- rock-salt TaC: DFT (r2SCAN) net magnetic moment 0.00 μB per atom